Simulation summary

crystal	space group	case	functional	remark	result	experimental value
magnesium silicon arsenide	Pna2_1	-	DFT (PBEsol)	-	min. optical phonon freq. at Γ (imag. as negative) 56.25 1/cm; average high-frequency dielectric constant 10.14; mean long-wavelength refractive index 3.184	-
Y6C3SeS2	C2/m	-	r2SCAN meta-GGA	-	bulk/shear modulus ratio 1.39; longitudinal acoustic velocity 6.45 km/s; shear wave velocity 3.91 km/s; mean sound velocity vm 4.32 km/s; Debye temperature TD 479 K; lower limit of lattice thermal conductivity 1.1 W/mK	-
La2ScRh4Ga3	P-4m2	-	r2SCAN meta-GGA	-	abs. cross section per particle volume (small sphere in water, 400–700 nm) 14 μm²/μm³; abs. cross section per particle volume (small sphere in water, 700–1350 nm) 5.3 μm²/μm³	-
BiOI monolayer contacted by Bi(0001)	-	-	r²SCAN+rVV10 with HSE06 band edges	this method failed a lab check: a barrier's change between two contacts, against spectra	p-type Schottky barrier 2.38 eV	-
Pnma LaBO3(101) on C2/c BiVO4(010)	-	-	r²SCAN+rVV10	-	W_sep 1.01 J/m^2; minimum interfacial distance 2.28 Å; interfacial dipole energy -1.31 eV	-
tetragonal CHN	I4mm	at 4 GPa	HSE06+D3	-	cell length a 3.859 Å; unit cell dimension c 4.142 Å; density 1.455 g/cm³; ⟨dNN⟩ 1.104 Å; smallest first-neighbour distance of hydrogen 1.082 Å; longest H bond length in the first coordination shell 1.082 Å	CHN (phase I (tetragonal, high-temperature), I4mm) at ambient pressure: a = 4.63, c = 4.34 Å (diffraction)
LaPbO2Cl	P2_1/m	-	DFT (PBEsol)	-	mh* (harmonic average over directions) 1.555 m_e; Hill shear modulus 16.27 GPa; E_VRH 42.82 GPa; ν (Hill average) 0.316; longitudinal acoustic velocity (polycrystalline average) 3.117 km/s	-
MgZn2In2O6	R3m	-	DFT (PBEsol)	without LO-TO splitting	highest-frequency Γ mode without LO–TO splitting 688 1/cm	-